{"compound": "orthorhombic Cu2Ta3S6", "space_group": "Cmc2_1", "method": "HSE06", "computed band gap [eV]": 0.0}
{"compound": "monoclinic Tl3Pb2NpS6", "space_group": "C2/m", "method": "HSE06", "computed band gap [eV]": 1.3}
{"compound": "rhombohedral Cs2CeW3O12", "space_group": "R-3m", "method": "HSE06", "computed band gap [eV]": 3.3}
{"compound": "cubic RuPtCuAl", "space_group": "F-43m", "method": "LDA", "computed band gap [eV]": 0.0}
{"compound": "monoclinic Ga6SnTe10", "space_group": "C2", "method": "HSE06", "computed band gap [eV]": 1.2}
{"compound": "hexagonal LaSiO3F", "space_group": "P-62c", "method": "HSE06", "computed band gap [eV]": 7.3}
{"compound": "monoclinic AlGaTeSSe", "space_group": "Cc", "system": "1/1 superlattice", "method": "sX-LDA", "computed band gap [eV]": 2.3}
{"compound": "rhombohedral Sr2AlRuO6", "space_group": "R-3m", "method": "HSE06", "computed band gap [eV]": 2.5}
{"compound": "NaLaRuH6", "space_group": "F-43m", "method": "HISS", "computed band gap [eV]": 4.3}
{"compound": "rhombohedral Yb2PI", "space_group": "R-3m", "method": "HSE06", "computed band gap [eV]": 0.9}
{"compound": "orthorhombic VCu5", "space_group": "Cmmm", "system": "using the VNi5 cell parameters", "method": "PBEsol", "computed band gap [eV]": 0.0}
{"compound": "monoclinic CaSmNiFeO6", "space_group": "Pc", "method": "r²SCAN+U", "remark": "4f levels left out", "computed band gap [eV]": 0.1}
{"compound": "orthorhombic IrOF2", "space_group": "Pca2_1", "method": "r²SCAN+rVV10", "computed band gap [eV]": 0.0}
{"compound": "cubic BiHg4GaS4", "space_group": "F-43m", "method": "r²SCAN+rVV10", "computed band gap [eV]": 0.0}
{"compound": "C6H12O2N2", "space_group": "P-1", "method": "HSE06", "computed band gap [eV]": 6.0}
{"compound": "rock-salt CdS", "space_group": "Fm-3m", "system": "+4.5% uniaxial strain along [001], other dimensions held", "expt.": "unstrained CdS (wurtzite, zincblende): band gap 2.42 eV (300 K, direct)", "method": "DD-RSH-CAM", "computed band gap [eV]": 1.4}
{"compound": "rhombohedral MgCN2 (magnesium cyanamide)", "space_group": "R-3m", "system": "-3% uniaxial strain parallel to [0001]", "method": "TM", "computed band gap [eV]": 4.1}
{"compound": "triclinic Cs10MnGa9O20(OH)4", "space_group": "P1", "method": "DD-RSH-CAM with spin-orbit coupling", "computed band gap [eV]": 3.5}
{"compound": "(0001)-oriented hexagonal Ag3ZnIn3 surface", "space_group": "P6_3/mmc", "system": "d_slab = 8.9 Å", "method": "HISS", "computed band gap [eV]": 0.0}
{"compound": "rhombohedral ScSbTe3", "space_group": "R3m", "method": "HSE06+D3", "computed band gap [eV]": 0.4}
{"compound": "orthorhombic Ho3Pd4Ge4", "space_group": "Immm", "method": "r2SCAN", "remark": "4f levels left out", "computed band gap [eV]": 0.0}
{"compound": "rhombohedral ThPuS2", "space_group": "R-3m", "method": "HSE06", "computed band gap [eV]": 0.0}
{"compound": "Pd2CuIn", "space_group": "P3m1", "system": "(11-20) surface, 4.4 Å film", "method": "HISS", "computed band gap [eV]": 0.0}
{"compound": "tetragonal CuAlSe2 (copper aluminium diselenide)", "space_group": "P4_2/m", "expt.": "CuAlSe2 (I-42d): band gap 2.7 eV", "method": "HSE06", "computed band gap [eV]": 3.8}